r2SCAN predicts that HfRh2Fe [P4/mmm] (remark: not the ground state) has a DOS within ~0.2 eV of EF of 0.637 states/eV per atom, a mean magnitude of the group velocity on the Fermi surface of 3.566 10⁵ m/s, a spin polarization near the Fermi level of -83.76 % and a largest local spin magnetic moment μ_spin of 3.328 μB. PBEsol gives Zr3RuCd2 [P4/mmm] a DOS within ~0.2 eV of EF of 0.894 states/eV per atom, a Hill-averaged shear modulus GH of 33.12 GPa, a Young's modulus (Voigt–Reuss–Hill average) of 91.00 GPa, a C11 of 164.8 GPa, a C12 of 100.2 GPa and a C13 of 108.8 GPa.